DFT-PBE gives rock-salt ZrC [Fm-3m] a unit cell volume (8 atoms) of 103.8 Å³.